Calculated properties

- bixbyite In<sub>2</sub>O<sub>3</sub>, C<sub>O</sub>-C<sub>O</sub> complex: HSE06 (remark: C_O–C_O(+6) may not be converged; a level of C_O–C_O may be missing) total spin moment for q = +6 0 μB
- GaP (gallium phosphide), Vac<sub>Ga</sub>-Si<sub>Ga</sub> complex: HSE06 (remark: Si_Ga–v_Ga can rearrange into a lower defect; another spin is within 0.1 eV) total spin moment for q = +1 3 μB, total spin moment for q = 0 2 μB
- 2H-WSe2 (P63/mmc), N on Se's site next to a vacancy of W: HSE06 (remark: another spin is within 0.1 eV) total spin moment for q = -1 2 μB
- HfZrO<sub>4</sub> (hafnium zirconium oxide) (Pc), W<sub>Hf</sub>-Al<sub>Hf</sub> complex, an ordered alloy: HSE06 total spin moment for q = +2 1 μB, total spin moment for q = +1 0 μB, total spin moment for q = 0 1 μB, total spin moment for q = -1 2 μB, total spin moment for q = -2 3 μB